DFT results

| Compound | Symmetry | Theory | Result |
|---|---|---|---|
| Ti2TaPd8 | C2/m | DFT (r2SCAN) | states at Fermi level with spin-orbit coupling 0.47 per eV per atom |
| Sn4AgPd3Sr2 | P-4m2, No. 115 | DFT (r2SCAN) | states at Fermi level with spin-orbit coupling 0.44 per eV per atom |
| Ni2HfSi2 | I4/mmm, No. 139 | DFT (r2SCAN) | states at Fermi level with spin-orbit coupling 0.47 per eV per atom; cohesive energy with spin-orbit coupling 5.66 eV/atom |
| PmPo | Fm-3m, No. 225 | r²SCAN+rVV10 | states at Fermi level with spin-orbit coupling 0.64 per eV per atom |
| Ir4ZrSc5 | P4/mmm, No. 123 | DFT (r2SCAN) | states at Fermi level with spin-orbit coupling 0.54 per eV per atom; cohesive energy with spin-orbit coupling 5.99 eV/atom |
| Tl11Cd2Rb5 | Amm2, No. 38 | DFT (r2SCAN) | states at Fermi level with spin-orbit coupling 0.23 per eV per atom |
| CrWZr | Imma, No. 74 | DFT (r2SCAN) | states at Fermi level with spin-orbit coupling 0.51 per eV per atom; cohesive energy with spin-orbit coupling 5.53 eV/atom |
| Ir2Co7Fe | P-1, No. 2 | DFT (r2SCAN) | states at Fermi level with spin-orbit coupling 0.68 per eV per atom; cohesive energy with spin-orbit coupling 4.98 eV/atom |